According to r2SCAN, MgTa₁₁Si₂₄ (space group #5) has a cell volume V (Z = 2) of 1043 Å³.
According to MACE-MPA-0 (machine-learned potential), Cs₂Li₄UO₆ (space group #164) has a volume of the conventional unit cell of 200.5 Å³, a number of atoms in the cell of 13 and a volume per atom of 15.42 Å³.
According to PET-OMat-S (machine-learned potential), Pd₅Ni₄ (space group #12) has a unit cell volume of 242.1 Å³ and a number of atoms in the cell of 18.
According to PBEsol, CuPt-ordered In₂PAs (space group #160) has a unit cell volume (hexagonal axes) of 321.5 Å³, a number of atoms in the cell of 12 and a volume per atom of 26.79 Å³.
According to PBEsol, Sr₃AgIn (space group #63) has a volume of the conventional unit cell (Z = 4) of 690.5 Å³.
According to r2SCAN+D4, Sm₄GaSbS₉ (space group #41) has a unit-cell volume (120 atoms) of 2728 Å³.
According to PBEsol, Sr₂MgWO₆ (space group #87) has a unit cell volume of 245.8 Å³ and a number of formula units Z of 2.
At the MACE-MPA-0 (machine-learned potential) level, K₅Sr₂P₃ (space group #69) shows a unit-cell volume (Z = 4) of 1320 Å³.
At the r2SCAN+rVV10 level, Ba₄Tb₂Cd₃S₁₀ (space group #36) shows a cell volume V of 1981 Å³ and a number of formula units Z of 4.
According to r2SCAN, L12 NaPb₃ has a volume of the unit cell of 117.1 Å³ and a number of atoms in the cell of 4.
According to PET-MAD-S 1.6 (machine-learned potential), Mg₇PbSe₆Te₂ (space group #38) has a volume of the conventional unit cell of 944.8 Å³ and a number of atoms in the cell of 32.
At the r2SCAN+rVV10 level, BiSb (space group #44) shows a volume of the unit cell (4 atoms) of 132.2 Å³.
At the r2SCAN level, Li₈VO₆ (space group #148) shows a cell volume V (hexagonal axes, Z = 3) of 363.2 Å³.
According to PBEsol, BSbO4 (space group I41/amd) has a volume of the conventional unit cell (Z = 4) of 218.4 Å³ and a volume per atom of 9.099 Å³.
According to r2SCAN+U, FeRhO₃ (space group #148) has a volume of the conventional unit cell (hexagonal axes) of 313.5 Å³ and a number of atoms in the cell of 30.
According to PET-OMat-S (machine-learned potential), Ta₂MnVPt₄ (space group #65) has a cell volume of 243.6 Å³ and a number of atoms in the cell of 16.
At the SevenNet-l3i5 (machine-learned potential) level, Pt₂Ag₃ (space group #71) shows a volume of the conventional unit cell (Z = 2) of 170.5 Å³.
According to PBEsol, CoAg₇ (space group #69) has a volume of the conventional unit cell (Z = 4) of 510.4 Å³.
At the r2SCAN level, ScZr₃TaC₅ (space group #160) shows a unit cell volume (hexagonal axes) of 377.7 Å³, a number of formula units Z of 3 and a volume per atom of 12.59 Å³.
At the r2SCAN level, Ca2HfSnN4 (space group P2/m) shows a unit cell volume of 104.7 Å³ and a number of atoms in the cell of 8.
At the rVV10 level, Al₃GaS₄F₄ (space group #156) shows a volume of the conventional unit cell (12 atoms) of 232.2 Å³ and a volume per atom of 19.35 Å³.
At the PBE level, GaAl₃N₄ (space group #6) shows a conventional cell volume of 87.30 Å³ and a number of formula units Z of 1.
At the PET-OMat-S (machine-learned potential) level, NaNbOH₃ (space group #2) shows a unit cell volume (Z = 2) of 142.2 Å³.
At the LDA level, NaAgF4 (space group I4/mcm) shows a unit cell volume of 293.3 Å³ and a number of atoms in the cell of 24.
At the r2SCAN+rVV10 level, Pb₂BiNbO₆ (space group #123) shows a volume of the unit cell of 150.1 Å³, a number of formula units Z of 1 and a volume per atom of 15.01 Å³.
At the SevenNet-l3i5+D3(BJ) (machine-learned potential) level, YScO₃ (space group #62) shows a unit-cell volume of 246.4 Å³ and a number of atoms in the cell of 20.
According to PBE, Pb2ZrVS6 (space group P-3m1) has a unit cell volume (Z = 1) of 245.6 Å³.
At the LDA level, Cu shows a unit cell volume (4 atoms) of 43.14 Å³.
According to r2SCAN, ZnSnPAs (space group #25) has a unit cell volume of 95.06 Å³, a number of formula units Z of 1 and a volume per atom of 23.76 Å³.
At the PBE level, Ga₃Li (space group #221) shows a unit cell volume (Z = 1) of 68.03 Å³.
According to MACE-MPA-0 (machine-learned potential), ZrTiO4 (space group P-4m2) has a unit cell volume of 66.37 Å³, a number of atoms in the cell of 6 and a volume per atom of 11.06 Å³.
At the HSE06+D3 level, TlSe-type TlInTe2 (space group I4/mcm) shows a volume of the unit cell (16 atoms) of 491.2 Å³.